* TaBeSi (tantalum beryllium silicide) [P63/mmc]: DFT-r2SCAN unit cell volume 76.14 Å³, number of formula units Z 2, volume per atom 12.69 Å³
* Ta2MoB6 (tantalum molybdenum boride) [R-3m]: rSCAN unit cell volume (hexagonal axes) 243.6 Å³, number of atoms in the cell 27
* Hf2Co3NiSi4 (hafnium cobalt nickel silicide) [C222]: SevenNet-l3i5 (machine-learned potential) unit cell volume 269.1 Å³, number of atoms in the cell 20
* LiNi(SO4)(OH) [P-1]: r2SCAN+U volume of the conventional unit cell (18 atoms) 176.2 Å³, volume per atom 9.790 Å³
* Cr7Ni [Im-3m]: DFT-r2SCAN (remark: doubtful) cell volume V 206.4 Å³, number of formula units Z 2
* Ca3CdO (calcium cadmium oxide) [Pm-3m]: DFT-PBEsol conventional cell volume 112.4 Å³, number of atoms in the cell 5, volume per atom 22.49 Å³
* silicon(IV) oxide [I-43m]: DFT-PBE volume of the unit cell 695.2 Å³, number of atoms in the cell 36, volume per atom 19.31 Å³
* Ca5GeP2 [Pbcm]: DFT-r2SCAN unit-cell volume (Z = 4) 881.0 Å³
* Pt-Au compound Pt8Au [Immm]: DFT-PBEsol unit cell volume (Z = 2) 273.0 Å³, volume per atom 15.17 Å³
* Rh-Pt-Ag compound RhPt6Ag3 [P3m1]: HSE12 (remark: doubtful) cell volume (Z = 1) 156.4 Å³
* La6Mg5Ti5O24 (lanthanum magnesium titanium oxide) [P-1]: DFT-r2SCAN cell volume V 475.6 Å³, number of formula units Z 1
* HgIn32Sn8S31 (mercury indium tin sulfide) [P1]: DFT-r2SCAN volume of the unit cell 1974 Å³, number of formula units Z 1
* wilkmanite (trinickel tetraselenide): DFT-PBE conventional cell volume 236.0 Å³, number of atoms in the cell 14, volume per atom 16.86 Å³
* lithium gallium disulfide [C2]: PBE+D3(BJ) volume of the conventional unit cell (Z = 2) 149.5 Å³
* Ag2PtRh6Ir3Sb9Te15 [P3]: r2SCAN+rVV10 cell volume V (Z = 1) 831.2 Å³, volume per atom 23.09 Å³
* Ca2Nb2O7 [Cmc21]: DFT-PBEsol volume of the conventional unit cell 565.8 Å³, number of formula units Z 4